DFT results

We ran r²SCAN on Mg2RuIrSn4 [Amm2] and found that its Ru 4d PDOS at E_F (states/eV/Ru atom) is 0.67, its Ir 5d PDOS at E_F (states/eV/Ir atom) is 0.27, its Sn 5s PDOS at E_F (states/eV/Sn atom) is 0.036 and its Sn 5p PDOS at E_F (states/eV/Sn atom) is 0.29.